When rhombohedral TlInF6 in #148 is calculated with DFT-r2SCAN, the conventional cell volume (hexagonal axes, Z = 3) is 360.1 Å³.